Computed values

When Fe2Pt6Au [C2/m] is calculated with r2SCAN, the theoretical Eg^SOC is 0.00 eV.
When tetragonal barium cobalt germanide (BaCo2Ge2) [I4/mmm, tetragonal] (double counting: fixed, kelvin: 600) is calculated with r²SCAN+DMFT at 600 K with a fixed double counting, the smaller of the magnetic-ion shares of the valence and conduction band edge states in DMFT, taken as 0 when no gap exists or a wide band sets it is 0.00 %.
When monoclinic intermetallic Ca2Ag3Ga2 [C2/m, monoclinic] is calculated with r2SCAN, the average Bader volume of Ca is 14.7 Å3, the average Bader volume of Ag is 24.6 Å3 and the average Bader volume of Ga is 23.2 Å3.
When Ba2Mg4GeSi3 [P-4m2] is calculated with r2SCAN, the E_f is -0.38 eV/atom.
We ran SOGGA on orthorhombic cobalt nickel silicide (CoNiSi2) [Pmn2_1, orthorhombic] (superlattice, 2/2 stacking) and found that its DOS near EF (about ±0.4 eV) is 0.417 states/eV per atom.
When NaSrHgBi [P4/nmm] is calculated with r²SCAN+rVV10, the mass density is 7.29 g/cc, the energy relative to competing phases is 21 meV per atom and the atomisation energy per atom is 2.28 eV/atom.
We ran r2SCAN on TiVB4 [P6/mmm] and found that its ρλ along the worst axis is 10.1 ×10⁻¹⁶ Ω m².
We ran r2SCAN on InIrSe3 [C2/m] and found that its dNN(Ir–Se) is 2.47 Å and its dNN(In–Se) is 2.59 Å.